- Pd5CrAs (#123): r²SCAN+SOC magnetic anisotropy constant 0.22 MJ/m³, magnetic anisotropy energy 0.15 meV per magnetic atom
- C22H16N2O (P1): r²SCAN+rVV10 bulk modulus 12 GPa
- Mo3V8 (#12): r2SCAN electrons per atom (filled shells, V 3d) 3.9, band centre from the Fermi level (filled shells, V 3d) -1.46 eV, electrons per atom (filled shells, Mo 4d) 5.5, band centre from the Fermi level (filled shells, Mo 4d) -2.18 eV
- Al2EuS4 (#66): r2SCAN shear modulus 26.7 GPa, Young's modulus 65.9 GPa, Poisson ratio 0.23, density 3.43 g/cm³, hydrostatic bulk modulus 39.4 GPa, universal anisotropy index 0.59
- Y4ZnGa3 (Pmm2): r2SCAN mean Bader charge (Y) 1.56 e, mean Bader charge (Zn) -1.46 e, mean Bader charge (Ga) -1.60 e
- Mg3Sn2ZnO6 (P4mm): rev-vdW-DF2 formation energy -1.9 eV/atom
- WZn2O4 (#15): r²SCAN+U mean Bader basin volume (Zn) 16.0 Å³, mean Bader basin volume (W) 9.2 Å³, mean Bader basin volume (O) 13.1 Å³
- Hg2NaRbBr6 (#148), (11-20)-oriented surface, 10.7 Å thick film: vdW-DF2 (remark: doubtful: it includes the strain energy of another functional's geometry) surface energy 0.1 J/m2
- Sr2Ir2Al3 (C2/m): r2SCAN plasma frequency 3.13 eV, rms Fermi velocity 4.07 ×10⁵ m/s, resistivity times mean free path 22.1 ×10⁻¹⁶ Ω m², lowest plasma frequency 2.09 eV, highest plasma frequency 3.99 eV, resistivity times mean free path along best axis 15.2 ×10⁻¹⁶ Ω m²
- ZrTi2N3 (P-3m1): r2SCAN net magnetic moment 0.0 μB/atom
- MgCu2-type Fe2Zr, (111)-oriented surface, terminated by half a layer of Zr, with Fe beneath: r2SCAN work function 3.7 eV
- InCuAg2 (#44): PBEsol bulk modulus 112 GPa
- Pb2ZrTiO6 (I4mm): r2SCAN field gradient Vzz (Ti) 0.074 ×10²¹ V/m², field gradient's asymmetry (Ti) 0.00, quadrupole coupling size (Ti) 0.443 MHz, highest NQR line (Ti) 0.095 MHz
- LaFCl2 (#160): rSCAN computed smallest direct gap 4.869 eV
- AgCeCl6 (#12): r²SCAN+rVV10 electron mass (at 7° from the normal to the ab plane) 3.6 m_e, electron mass (along b) 5.2 m_e, electron mass (at 7° from a) 22 m_e
- In2Rh4NiMg (#123): r2SCAN unscreened plasma energy of free electrons 4.01 eV, least unscreened plasma energy over polarisations 3.78 eV, lowest plasmon 13.64 eV, plasmonic quality −ε1/ε2 at 633 nm 0.14, sunlight absorbed by an opaque piece 40 %, daylight through a 10 nm film 22 %
- InLi3P2 (#64): ensemble Monte Carlo (on r²SCAN's valleys corrected by HSE06) fall of the electrons' velocity between the field of its maximum and twice that field 17 %, maximum drift velocity of electrons 1.27 10⁷ cm/s, field at which electrons reach 90% of their maximum velocity 78 kV/cm, electron mobility along the field by Monte Carlo 300 cm²/(V s), mean energy of electrons at 100 kV/cm 0.117 eV, mean velocity of electrons over their first 50 nm at 100 kV/cm 1.23 10⁷ cm/s
- Bi2CdCaCs2 (#115): N12 elastic constant C33 15.87 GPa, elastic constant C44 5.01 GPa, Poisson's ratio (Hill average) 0.246, longitudinal speed of sound in a polycrystal 2.088 km/s, transverse speed of sound in a polycrystal 1.212 km/s, elastic Debye temperature 115.7 K
- Sc6Pd5Au (Cmmm): r2SCAN shear modulus 38.9 GPa, Young's modulus 105 GPa, Poisson ratio 0.35, density 7.62 g/cm³, hydrostatic bulk modulus 120 GPa, universal anisotropy index 0.08
- HfBi2SrO6 (#146): SevenNet-l3i5 (machine-learned potential) lowest optical phonon at the zone centre (negative if imaginary) 68.27 cm⁻¹
- NaFe3C4O12 (#155): HSE06 computed band gap 0.0 eV
- Y5SbAs4 (I4/m): r²SCAN+rVV10 (remark: metallic, and in good metals electrons carry most of the heat) bulk over shear modulus 1.48, longitudinal sound speed 5.16 km/s, transverse sound speed 3.08 km/s, mean sound speed 3.41 km/s, Debye temperature 345 K, minimum lattice thermal conductivity 0.73 W/(m K)
- NO3Br (P212121), electrons: r²SCAN+SOC highest power factor over relaxation time (300 K) 36 ×10¹⁰ W/(m K² s), highest power factor over relaxation time (600 K) 95 ×10¹⁰ W/(m K² s), highest power factor over relaxation time (900 K) 130 ×10¹⁰ W/(m K² s)
- GaPdRhMn (#216): HSE06 (remark: doubtful: it includes the strain energy of another functional's geometry) formation energy -0.8 eV/atom